formula; space group; case; method; remark; result
amorphous germanium-tellurium-sulfur (28 at.% Ge, 47 at.% Te and 25 at.% S); -; -; DFT (r2SCAN); a learned potential made the glass; static dielectric constant 15.122
KSnAs; P63mc; -; r2SCAN+rVV10; -; "field gradient Vzz (K) -1.01 ×10²¹ V/m²; field gradient's asymmetry (K) 0.00; quadrupole coupling size (K) 1.47 MHz; highest NQR line (K) 0.735 MHz; field gradient Vzz (Sn) -16.9 ×10²¹ V/m²; field gradient's asymmetry (Sn) 0.00"
Sc(TeO3)F; Pnna; N on O's site, site 8e at 0.05 0.16 0.35, in the growth that favours it most; r2SCAN with HSE06 band edges; -; formation energy with Fermi level in mid gap 3.19 eV
TiPdGe; P-62m; -1% uniaxial strain along [1-100]; DFT (r2SCAN); -; "density of states within about 0.2 eV of the Fermi level 0.498 states/eV per atom; energy relative to the unstrained cell 0.910 meV/atom; uniaxial stress, positive in tension -1.647 GPa"
Ag₂Al₂Te₃Se; C2, no. 5; point defect F(Se); r2SCAN+rVV10 with HSE06 band edges; -; "transition level above valence band (+1/-1) 1.01 eV; transition level below conduction band (+1/-1) 1.06 eV"
silver dimolybdate; P1̄, no. 2; p-type conduction; HSE06 + spin-orbit coupling; -; "Seebeck coefficient at 300 K (doping 1e+18 per cm³) 657 μV/K; Seebeck coefficient at 300 K (doping 1e+19 per cm³) 459 μV/K; Seebeck coefficient at 300 K (doping 1e+20 per cm³) 266 μV/K; Seebeck coefficient at 300 K (doping 1e+21 per cm³) 103 μV/K"
Ba₃Fe₂Sc₂Ge₂O₅; I4/mmm, no. 139; double counting: following, bands: r2scan, kelvin: 600; r2SCAN+DMFT at 600 K, paramagnetic; -; "paramagnet's gap by DMFT 0.0 eV; lasting local moment by DMFT 2.33 μB; instantaneous local moment by DMFT 2.73 μB"
Au₄In₃Sn₃ intermetallic; P3m1, no. 156; -; DFT (r2SCAN); -; resistivity times mean free path along worst axis 25.7 ×10⁻¹⁶ Ω m²